First-principles data

When RhTeI [C2/m] is calculated with r²SCAN+rVV10, the electron affinity of the monolayer is 4.16 eV, the vertical distance between the top and bottom atoms of a layer is 3.15 Å, the bulk interlayer spacing is 6.22 Å and the min. interlayer contact length is 3.92 Å.